Calculated properties

According to r2SCAN shifted to the HSE06 gap, ZnTi$_{2}$O$_{2}$(PO$_{4}$)$_{2}$ in Fdd2, No. 43 has a refractive index n$_{a}$ at 589 nm of 1.99, a refractive index for 589 nm light polarised parallel to the b-axis of 1.86 and a refractive index n in the crystallographic c direction at λ = 589 nm of 1.96.